Computed values

Pb2SeTe (space group P4/nmm, tetragonal) by rev-vdW-DF2 → volume of the conventional unit cell 256.3 Å³, number of atoms in the cell 8
Zr4IrPt (space group P4/mcc, tetragonal) by DFT (r2SCAN) → volume of the conventional unit cell (Z = 2) 243.0 Å³, volume per atom 20.25 Å³
Se (selenium) (space group C2221, orthorhombic) by rev-vdW-DF2 → volume of the conventional unit cell (8 atoms) 225.8 Å³
ThZn11 (space group I41/amd, tetragonal) by DFT (r2SCAN) → volume of the conventional unit cell (Z = 4) 746.9 Å³, volume per atom 15.56 Å³
Rh3CuAl2 (space group P4/mmm) by HSEsol+SOC → volume of the conventional unit cell 76.23 Å³, number of formula units Z 1, volume per atom 12.71 Å³
K2NiPdF6 (space group R32) by r²SCAN+U → volume of the conventional unit cell (hexagonal axes) 846.6 Å³, number of atoms in the cell 60, volume per atom 14.11 Å³
Fe5Co6Al (space group Immm) by DFT-PBEsol → volume of the conventional unit cell 265.1 Å³, number of formula units Z 2
FeAlF5 (space group Immm) by r²SCAN+U → volume of the conventional unit cell 165.3 Å³, number of atoms in the cell 14
Li2PtZn (space group F-43m) by DFT-PBEsol → volume of the conventional unit cell (16 atoms) 214.1 Å³
rutile tin dioxide by hybrid DFT (HSE06) → volume of the conventional unit cell (6 atoms) 72.31 Å³
Y2LaCu (space group P4mm, tetragonal) by PET-OMat-S (machine-learned potential) → volume of the conventional unit cell 113.3 Å³, number of atoms in the cell 4
Ba2PtAs2 (space group C2/m, monoclinic) by PET-OMat-S (machine-learned potential) → volume of the conventional unit cell (Z = 4) 592.9 Å³
CaO3 (space group Aea2) by DFT (r2SCAN) → volume of the conventional unit cell (16 atoms) 194.2 Å³
YbPt2Si2 (space group I4/mmm) by MACE-MPA-0 (machine-learned potential) → volume of the conventional unit cell 172.4 Å³, number of atoms in the cell 10
AgCuSc2S4 (space group I-4, tetragonal) by DFT-PBEsol → volume of the conventional unit cell 346.0 Å³, number of atoms in the cell 16
Ga3AlN4 (space group Amm2, orthorhombic) by DFT (r2SCAN) → volume of the conventional unit cell 178.8 Å³, number of formula units Z 2